Be1 Hg1 Te2 (Cm) was studied in r2SCAN+rVV10, where its S_vib at 50 K equals 34.8 J/(mol K), its S_vib at 100 K equals 72.8 J/(mol K), its S_vib at 200 K equals 124.8 J/(mol K), its S_vib at 298 K equals 160.0 J/(mol K), its S_vib at 600 K equals 226.4 J/(mol K) and its S_vib at 1000 K equals 276.4 J/(mol K).

Cr5Ga (Cmmm) was studied in DFT (r2SCAN), where its atomisation energy per atom equals 3.41 eV/atom, its density of states at the Fermi level equals 0.04 per eV per atom, its unrenormalized Sommerfeld coefficient γ0 equals 0.54 mJ/(mol K²) and its density ρ equals 6.84 g/cm3.

Ca4 Ge1 In3 (Pmm2) was studied in DFT (r2SCAN), where its energy above the ground-state hull equals 48 meV/atom, its atomisation energy per atom equals 3.02 eV/atom, its density of states at the Fermi level equals 0.48 per eV per atom, its unrenormalized Sommerfeld coefficient γ0 equals 9.04 mJ/(mol K²) and its density ρ equals 4.09 g/cm3.

VP2S6 (P1) was studied in r2SCAN+rVV10, where its S_vib at 50 K equals 18.0 J/(mol K), its S_vib at 100 K equals 62.1 J/(mol K), its S_vib at 200 K equals 152.1 J/(mol K), its S_vib at 298 K equals 222.3 J/(mol K), its S_vib at 600 K equals 364.5 J/(mol K) and its S_vib at 1000 K equals 476.1 J/(mol K).

Within PBEsol+DMFT, CrPt5 (P4/mmm) (+1% biaxial strain in the (001) plane) is found to have an electronic specific-heat coefficient γ of 29.928 mJ/(mol K²).

Within PBEsol+DMFT, a Co3 Hf1 Zr2(101̄0) slab (P3̄m1) (7.7 Å film) is found to have an electronic specific-heat coefficient γ of 16.686 mJ/(mol K²).

Within DFT (r2SCAN), ZrTi2 (Cmcm) is found to have an energy above the ground-state hull of 47 meV/atom, an atomisation energy per atom of 4.97 eV/atom, a density of states at the Fermi level of 0.88 per eV per atom, an unrenormalized Sommerfeld coefficient γ0 of 6.27 mJ/(mol K²) and a density ρ of 5.32 g/cm3.

Within r2SCAN+rVV10, TaTe5 (Cmcm) is found to have an energy above the ground-state hull of 67 meV/atom, an atomisation energy per atom of 3.66 eV/atom, a density of states at the Fermi level of 0.47 per eV per atom, an unrenormalized Sommerfeld coefficient γ0 of 6.72 mJ/(mol K²), a density ρ of 7.19 g/cm3 and a DFT+SOC formation energy of -0.175 eV/atom.

Al4 Pd3 Pt1 (R3) was studied in DFT (r2SCAN), where its energy above the ground-state hull equals 0.0 meV/atom, its atomisation energy per atom equals 5.03 eV/atom, its density of states at the Fermi level equals 0.23 per eV per atom, its unrenormalized Sommerfeld coefficient γ0 equals 4.32 mJ/(mol K²), its density ρ equals 8.96 g/cm3 and its DFT+SOC formation energy equals -0.975 eV/atom.

scandium(III) telluride (Sc₂Te₃) (Immm) was studied in DFT (PBEsol), where its lowest zone-center optical phonon frequency (negative if imaginary) equals 53.47 cm-1, its molar heat capacity at constant pressure and 300 K equals 121.70 J/(mol K) and its entropy (298.15 K) equals 203.50 J/(mol K).

vanadium disulfide (VS₂) (Fmm2) was studied in PBEsol+DMFT, where its electronic specific-heat coefficient γ equals 11.265 mJ/(mol K²).

Ir1 Pt3 Rh4 (C2/m) was studied in DFT (r2SCAN), where its energy above the ground-state hull equals 18 meV/atom, its atomisation energy per atom equals 5.76 eV/atom, its density of states at the Fermi level equals 1.37 per eV per atom, its unrenormalized Sommerfeld coefficient γ0 equals 25.76 mJ/(mol K²), its density ρ equals 17.2 g/cm3 and its DFT+SOC formation energy equals -0.031 eV/atom.

Hf3 Te2 (I4/mmm) was studied in r2SCAN+rVV10, where its S_vib at 50 K equals 28.0 J/(mol K), its S_vib at 100 K equals 81.5 J/(mol K), its S_vib at 200 K equals 156.5 J/(mol K), its S_vib at 298 K equals 204.0 J/(mol K), its S_vib at 600 K equals 290.0 J/(mol K) and its S_vib at 1000 K equals 353.5 J/(mol K).

Within DFT (r2SCAN), Au3 Cu4 Pt1 (I4/mmm) is found to have an energy above the ground-state hull of 0.0 meV/atom, an atomisation energy per atom of 4.04 eV/atom, a density of states at the Fermi level of 0.26 per eV per atom, an unrenormalized Sommerfeld coefficient γ0 of 4.88 mJ/(mol K²), a density ρ of 15.19 g/cm3 and a DFT+SOC formation energy of -0.105 eV/atom.

Ga2 La5 Rh1 (Pbam) was studied in DFT (r2SCAN), where its energy above the ground-state hull equals 6 meV/atom, its atomisation energy per atom equals 4.44 eV/atom, its density of states at the Fermi level equals 0.88 per eV per atom, its unrenormalized Sommerfeld coefficient γ0 equals 16.56 mJ/(mol K²) and its density ρ equals 6.57 g/cm3.

Al2 As4 Ba2 Mg1 (C2/m) was studied in DFT (r2SCAN), where its lowest zone-center optical phonon frequency (negative if imaginary) equals 49.40 cm-1, its average linear thermal expansion coefficient at 300 K equals 14.89 10⁻⁶/K, its Grüneisen parameter at 300 K equals 1.412, its molar heat capacity at constant pressure and 300 K equals 214.65 J/(mol K) and its entropy (298.15 K) equals 325.89 J/(mol K).